Calculated properties

crystal; space group; case; theory; remark; result
ScRhIr6; Fm-3m; -; r2SCAN meta-GGA; -; "Sc 3d partial density of states at the Fermi level per eV per Sc atom 0.25; Rh 4d partial density of states at the Fermi level per eV per Rh atom 0.62; Ir 5d partial density of states at the Fermi level per eV per Ir atom 0.63"
AuPtPdMg; Pmmm, #47; -; r2SCAN meta-GGA; -; "4d orbital population per Pd atom (occupied states) 9.5; normalized first moment of the occupied Pd 4d projected density of states about EF -2.46 eV; 5d orbital population per Pt atom (occupied states) 9.3; normalized first moment of the occupied Pt 5d projected density of states about EF -2.60 eV; 5d orbital population per Au atom (occupied states) 9.7; normalized first moment of the occupied Au 5d projected density of states about EF -4.45 eV"
FeIBr5; C2/c, #15; -; r²SCAN+U+rVV10; -; enthalpy of formation -0.29 eV per atom
C8H6Cl2CuN2; C2/m, #12; -; r²SCAN+rVV10 shifted to the HSE06 gap; -; "n(0) 1.95; ε∞ 3.82; n(589 nm) 2.04; birefringence in the long-wavelength limit 0.369; birefringence Δn at 589 nm 0.414; constringence 11"
Ni2PtRu3; P3m1, #156; -; HSE06 hybrid DFT; -; net spin moment 0.50 μB/atom
PdMg2O4; Imma, #74; negative charge carriers (e⁻); HSE06 + spin-orbit coupling; -; "Seebeck coefficient (1e+18 cm⁻³ doping, 900 K) -737 μV/K; Seebeck coefficient (1e+19 cm⁻³ doping, 900 K) -539 μV/K; Seebeck coefficient (1e+20 cm⁻³ doping, 900 K) -343 μV/K; Seebeck coefficient (1e+21 cm⁻³ doping, 900 K) -162 μV/K"
BaAg6Sn6; Immm; -; r2SCAN meta-GGA; -; V/N 23.0 A^3/atom
DyBiBr6; C2; -; HSE06 hybrid DFT; 4f levels left out; calculated Eg (direct) 4.44 eV
Nb2Ce5O12; C2/m, #12; -; r²SCAN+U; -; "electron effective mass along [001] 2.7 m_0; conduction-band effective mass along b 3.4 m_0"
CuAg2BrCl3; R-3m, #166; -; r²SCAN+U; -; "μ_Cu 0.23 Bohr magnetons; μ_Br 0.15 Bohr magnetons; μ_Cl 0.09 Bohr magnetons"
TaAg2F8; C2/m, #12; -; HSE06 hybrid DFT; -; "maximum magnitude of the atomic-sphere moment μ(Ag) 0.32 Bohr magnetons; maximum magnitude of the atomic-sphere moment μ(F) 0.16 Bohr magnetons"
zinc aluminum sulfide (ZnAl2S4); I-4, #82; at 600 kelvin; r2SCAN meta-GGA; -; "median mean free path (MFP) of heat-conducting phonons 78 nm; median speed of heat-carrying phonons 3.3 km/s; median phonon lifetime (heat-carrying modes) 20 ps"
VTlRb2OF5; I4mm, #107; -; r²SCAN+U; -; saturation magnetisation μ_0M_s 0.063 T
BiNaSeS; R3m, #160; -; r²SCAN+rVV10; -; "ratio of bulk modulus to shear modulus 1.61; P-wave velocity VP 3.74 km/s; S-wave velocity VS 2.18 km/s; average elastic wave velocity vm 2.42 km/s; Debye temp. 246 K; minimum lattice thermal conductivity κ_min 0.53 W/(m·K)"
gallium monoarsenide (GaAs); -; Ge interstitial migration, zinc-blende, +2 charge state; RPA+ on r²SCAN's orbitals; -; energy barrier for migration in three dimensions 1.34 eV
Cd4Te3S; Pmn21; In on Cd's site, site 2a at 0 0.83 0.46; r²SCAN+rVV10 with HSE06 band edges; -; "(+1/0) CTL above the VBM 1.62 eV; (+1/0) CTL below the CBM 0.02 eV"